Within r2SCAN+U, potassium tetrafluorocobaltate(II) [C2/m, #12] is found to have a m*_h,b of 15 m0 and a hole effective mass along the a axis of 21 m0.
BaLaCuO4 [I4mm] was studied in r²SCAN, where its magnetization M equals 0.00 Bohr magnetons per atom.
Nb3CuAu2Zn6 [Cmmm] (-2.4% uniaxial strain along [010]) was studied in GGA-PBEsol (remark: without LO-TO splitting), where its highest-frequency Γ mode without LO–TO splitting equals 239 cm-1.
Within r²SCAN, ScNiPdSi3 [I4/mmm, #139] is found to have a scandium 3d occupation number per atom of 1.9, an occupied Sc 3d band center relative to the Fermi level of -2.24 eV, a nickel 3d occupation number per atom of 8.9, an occupied Ni 3d band center relative to the Fermi level of -3.10 eV, a palladium 4d occupation number per atom of 9.2 and an occupied Pd 4d band center relative to the Fermi level of -4.25 eV.
Within r²SCAN, Na2GaAs2 [C2/m, #12] is found to have a real part of the dielectric function at 633 nm of 11 and an imaginary part of the dielectric function at 633 nm of 4.2.
Lu3YO6 [P3m1, #156] was studied in PET-OMat-S (machine-learned potential), where its atomic volume equals 12.9 Å³/atom.
Within r2SCAN+rVV10, K3PtAu3 [Cmcm, #63] is found to have a magnetization M of 0.00 Bohr magnetons per atom.
Ta5Si [Cmmm] was studied in r²SCAN, where its B_0 equals 205 GPa.
Within r2SCAN with HSE06 band edges, N on Ge's site in Ge7Si9 [Pm] (site 1b at 0.38 0.5 1.0, in the growth that favours it most) is found to have a formation energy with the Fermi level at midgap of 3.67 eV.
C4H9NO2Se [P-1, #2] (uniaxial [010] strain of -1%) was studied in r2SCAN+D3(BJ) (remark: doubtful), where its CBM effective mass equals 2.11 m0.
Ti3Pd12Zn [P4/mmm] was studied in r²SCAN, where its bandwidth of hyperbolic dispersion equals 0.00 eV and its absorptive part ε_2 of the interband dielectric function averaged from 800 to 2500 nm equals 31.
Within r2SCAN+D3(BJ), PtO2 [P63mc] (remark: doubtful) is found to have a κ_ph ∥ c at 300 K of 3.947 W/mK.
Within r²SCAN, Sc5Cu4In [P4/mmm, #123] is found to have an atomic volume of 18.0 Å³/atom.
the CaMg2N2(10-11)/SrCN2(11-20) heterojunction was studied in r2SCAN+rVV10 with HSE06 band edges, where its valence band discontinuity ΔE_v (positive if higher in CaMg2N2) equals 1.78 eV and its conduction band discontinuity ΔE_c (positive if higher in CaMg2N2) equals 0.68 eV.
The (001) surface of LuScAl2O6 [Pmc21] was studied in r²SCAN, where its E_surf equals 1.78 J/m².
Within r²SCAN, Er2OsAl3 [P63/mmc] is found to have an energy released on reaction with solid magnesium of 0.00 eV per Mg atom and a weight gain in the first step of magnesium uptake of 0.0 %.